First-principles data

At the SevenNet-l3i5 (machine-learned potential) level, TaCo₂Al [#123] (remark: doubtful: it relaxed to a cell whose proportions differ from the given one's by over 8%) shows a volume of the unit cell (4 atoms) of 51.86 Å³.
At the CHGNet 0.3.0+D3(BJ) (machine-learned potential) level, MgAgP [#62] shows a unit-cell volume of 202.9 Å³ and a number of formula units Z of 4.
At the TPSS level, Pb₆S₃Se₂Te [#123] shows a conventional cell volume (12 atoms) of 349.2 Å³ and a volume per atom of 29.10 Å³.
At the r²SCAN+rVV10 level, rock salt TiC [#225] shows a unit cell volume (8 atoms) of 80.64 Å³ and a volume per atom of 10.08 Å³.
According to DFT-r2SCAN, Cs₃P₂Br₄Cl₅ [#1] has a cell volume of 452.3 Å³ and a number of formula units Z of 1.
According to r²SCAN+rVV10, KBaInBr₄ [#9] has a conventional cell volume (28 atoms) of 936.3 Å³.
At the r²SCAN0 level, K₂SiH₆ [#225] shows a unit cell volume (Z = 4) of 461.8 Å³.
According to B1WC, MgTiN₂ [#166] has a volume of the unit cell (hexagonal axes, 12 atoms) of 114.7 Å³.
At the DFT-r2SCAN level, RbSnBi [#36] shows a conventional cell volume (Z = 4) of 494.5 Å³.
According to r²SCAN+D4, Lu₂S₃ [#166] has a volume of the conventional unit cell (hexagonal axes, Z = 3) of 358.9 Å³.
According to PET-OMat-S (machine-learned potential), CoPdSi₂ [#26] has a unit cell volume of 106.3 Å³ and a number of atoms in the cell of 8.
According to PET-OMat-S (machine-learned potential), Sr₄In₂PN [#38] has a unit cell volume of 490.4 Å³ and a number of formula units Z of 2.